Simulation summary

Q: What does PBEsol give for cristobalite-type boron phosphate (space group I-4)?
A: The conventional cell volume (Z = 2) is 127.8 Å³ and the volume per atom is 10.65 Å³.

Q: What does HSE06+D3 give for C4H6Cl10Ge4 (space group P-1)?
A: The conventional cell volume is 496.9 Å³ and the number of atoms in the cell is 24.

Q: What does HSE06+D3(BJ) give for TiSnTaSe6 (space group P3m1)?
A: The cell volume V (Z = 1) is 195.6 Å³.

Q: What does PBEsol give for Sr2ZrTiO6 (space group P4/mmm)?
A: The volume of the unit cell is 129.9 Å³ and the number of formula units Z is 1.

Task: estimate the r²SCAN+rVV10 result for YSe2F (space group P2_1/c).
Answer: cell volume V (16 atoms) 319.0 Å³

Q: What does r²SCAN+D3(BJ) give for TiVSi4 (space group Pm)?
A: The unit cell volume (6 atoms) is 79.13 Å³.

Task: estimate the r²SCAN result for BaRh4O8 (space group C2/m).
Answer: volume of the unit cell (26 atoms) 301.9 Å³

Task: estimate the PET-OMat-S (machine-learned potential) result for Li3AuCl4 (space group R3m).
Answer: unit cell volume (hexagonal axes) 535.6 Å³, number of formula units Z 3 and volume per atom 22.32 Å³

Task: estimate the SG4 result for In5Ga2Sb7 (space group R3m).
Answer: unit cell volume (hexagonal axes, Z = 3) 1378 Å³

Task: estimate the PBE result for YNi4Zn4Al4 (space group I4/mmm).
Answer: cell volume 370.0 Å³ and number of atoms in the cell 26

Task: estimate the r²SCANh result for Zn7Be24GeTe32 (space group P-42m).
Answer: unit cell volume 1548 Å³, number of atoms in the cell 64 and volume per atom 24.18 Å³

Task: estimate the MACE-MPA-0 (machine-learned potential) result for Ni12Zn3Ge (space group Im-3m).
Answer: cell volume (32 atoms) 365.9 Å³

Task: estimate the PBEsol+U result for Zn4SeTe3 (space group R3m).
Answer: unit cell volume (hexagonal axes) 642.5 Å³ and number of formula units Z 3

Task: estimate the AM05 result for Mg3Cd (space group P63/mmc).
Answer: volume of the unit cell 170.5 Å³, number of formula units Z 2 and volume per atom 21.31 Å³

Q: What does r²SCAN give for NaFeCrO5 (space group C2/c)?
A: The unit cell volume is 385.3 Å³ and the number of formula units Z is 4.

Task: estimate the r²SCAN result for Rh3Se8 (space group R-3).
Answer: unit cell volume (hexagonal axes, 33 atoms) 654.4 Å³

Task: estimate the r²SCAN result for Ti6GeC4As (space group P-6m2).
Answer: cell volume 146.9 Å³ and number of atoms in the cell 12

Task: estimate the r²SCAN result for ScFe6Pt6 (space group C2/m).
Answer: unit cell volume 373.9 Å³ and number of formula units Z 2

Task: estimate the PBE result for Si7Ge (space group R3).
Answer: volume of the unit cell (hexagonal axes, 24 atoms) 453.3 Å³ and volume per atom 18.89 Å³

Q: What does WC give for BaSnZr2O6 (space group Amm2)?
A: The volume of the conventional unit cell is 292.0 Å³, the number of atoms in the cell is 20 and the volume per atom is 14.60 Å³.

Q: What does r²SCAN+U give for FeSc3O6 (space group C2)?
A: The volume of the conventional unit cell (Z = 16) is 1846 Å³ and the volume per atom is 11.54 Å³.

Task: estimate the PBEsol result for TiFe2Rh (space group F-43m).
Answer: unit-cell volume 203.8 Å³, number of formula units Z 4 and volume per atom 12.74 Å³

Task: estimate the HSEsol result for TiMo (space group C2/m).
Answer: cell volume (Z = 6) 185.2 Å³

Task: estimate the MS2 result for TaIrCo2 (space group P4/mmm).
Answer: unit cell volume 50.67 Å³, number of formula units Z 1 and volume per atom 12.67 Å³

Task: estimate the PBE result for hcp copper (space group P6_3/mmc).
Answer: unit-cell volume 24.20 Å³ and number of atoms in the cell 2

Q: What does r²SCAN give for YPt12Zn3 (space group Im-3m)?
A: The cell volume (32 atoms) is 493.1 Å³.

Task: estimate the r²SCAN result for MgNi6ZnN2 (space group Fm-3m).
Answer: unit-cell volume (40 atoms) 422.0 Å³

Q: What does r²SCAN give for Mg3Ti9O16 (space group Pm)?
A: The unit cell volume (Z = 1) is 304.6 Å³.

Task: estimate the r²SCAN result for Zr3In2B4 (space group P-3m1).
Answer: volume of the conventional unit cell 131.1 Å³ and number of atoms in the cell 9

Task: estimate the PBEsol result for CuCdAlS3 (space group Cm).
Answer: cell volume (Z = 2) 240.5 Å³ and volume per atom 20.04 Å³

Task: estimate the PET-OMat-S+D3(BJ) (machine-learned potential) result for AgHg2AlTe4 (space group I-42m).
Answer: unit cell volume (16 atoms) 519.7 Å³ and volume per atom 32.48 Å³

Q: What does r²SCAN+D3(BJ) give for Zr2GaN (space group R-3m)?
A: The cell volume (hexagonal axes) is 190.1 Å³ and the number of atoms in the cell is 12.